Calculated properties

We ran r²SCAN+U on NiMn4O8 (space group C2/m) and found that its Vzz at the Ni nucleus is 2.45 ×10²¹ V/m², its ηQ(Ni) is 0.47, its magnitude of the Ni quadrupole coupling constant is 9.58 MHz and its max. NQR freq. (Ni) is 4.96 MHz.
When Sr2PdCu2 (space group C2/c) is calculated with r²SCAN, the Vzz at the Sr nucleus is 4.19 ×10²¹ V/m², the ηQ(Sr) is 0.92, the magnitude of the Sr quadrupole coupling constant is 30.9 MHz, the max. NQR freq. (Sr) is 4.78 MHz, the Vzz at the Pd nucleus is -9.05 ×10²¹ V/m² and the ηQ(Pd) is 0.37.
We ran r²SCAN+rVV10 on Na3Ba3SbAs2 (space group P-62m) and found that its Vzz at the Na nucleus is -0.37 ×10²¹ V/m², its ηQ(Na) is 0.21, its magnitude of the Na quadrupole coupling constant is 0.919 MHz, its max. NQR freq. (Na) is 0.463 MHz, its Vzz at the Ba nucleus is 11.4 ×10²¹ V/m² and its ηQ(Ba) is 0.10.
When RuZn13 (space group C2/m) is calculated with r²SCAN, the Vzz at the Ru nucleus is -1.60 ×10²¹ V/m², the ηQ(Ru) is 0.69, the magnitude of the Ru quadrupole coupling constant is 17.8 MHz and the max. NQR freq. (Ru) is 4.94 MHz.
When MnPdTe3 (space group Pm) is calculated with r²SCAN+rVV10, the Vzz at the Mn nucleus is -3.44 ×10²¹ V/m², the ηQ(Mn) is 0.07, the magnitude of the Mn quadrupole coupling constant is 27.4 MHz, the max. NQR freq. (Mn) is 8.22 MHz, the Vzz at the Pd nucleus is 2.38 ×10²¹ V/m² and the ηQ(Pd) is 0.36.
We ran r²SCAN on YMn2CP (space group Cmcm) and found that its Vzz at the C nucleus is -1.87 ×10²¹ V/m², its ηQ(C) is 0.09, its Vzz at the P nucleus is -0.72 ×10²¹ V/m² and its ηQ(P) is 0.67.
When Cs2ReBr5Cl (space group I4mm) is calculated with r²SCAN+rVV10, the Vzz at the Cs nucleus is 0.96 ×10²¹ V/m², the ηQ(Cs) is 0.03, the magnitude of the Cs quadrupole coupling constant is 0.080 MHz, the max. NQR freq. (Cs) is 0.017 MHz, the Vzz at the Re nucleus is -3.67 ×10²¹ V/m² and the ηQ(Re) is 0.00.
We ran r²SCAN on Mg4In2Sn3 (space group P-1) and found that its Vzz at the In nucleus is 6.58 ×10²¹ V/m², its ηQ(In) is 0.87, its magnitude of the In quadrupole coupling constant is 123 MHz and its max. NQR freq. (In) is 19.2 MHz.